Simulation summary

Calculations on Co(BF$_4$)F (space group C2/c, no. 15) with r2SCAN+U shifted to the HSE06 gap yield an onset of direct absorption at 1 per μm of 6.05 eV, a calculated onset above band gap of 1.03 eV, an onset of direct absorption at 10 per μm of 6.51 eV, a direct absorption at 589 nm of 0.00 per μm and an efficiency of an ideal solar cell 0.5 μm thick by direct absorption of 0.0 %.
With r2SCAN shifted to the HSE06 gap, we obtain for NaVOF$_4$ (space group P2$_1$/c, no. 14) an onset of direct absorption at 1 per μm of 5.45 eV, a calculated onset above band gap of 0.08 eV, an onset of direct absorption at 10 per μm of 6.23 eV, a direct absorption at 589 nm of 0.00 per μm and an efficiency of an ideal solar cell 0.5 μm thick by direct absorption of 0.0 %.
With r2SCAN shifted to the HSE06 gap, we obtain for HgZn(AsO$_4$)(OH) (space group Pnma, no. 62) an onset of direct absorption at 1 per μm of 4.00 eV, a calculated onset above band gap of 0.69 eV, an onset of direct absorption at 10 per μm of 4.84 eV, a direct absorption at 589 nm of 0.00 per μm and an efficiency of an ideal solar cell 0.5 μm thick by direct absorption of 0.2 %.
Calculations on the sodium cadmium scandium fluoride NaCd$_2$ScF$_8$ (space group Cmmm, no. 65) with r2SCAN shifted to the HSE06 gap yield an onset of direct absorption at 1 per μm of 7.07 eV, a calculated onset above band gap of 0.47 eV, an onset of direct absorption at 10 per μm of 7.96 eV, a direct absorption at 589 nm of 0.00 per μm and an efficiency of an ideal solar cell 0.5 μm thick by direct absorption of 0.0 %.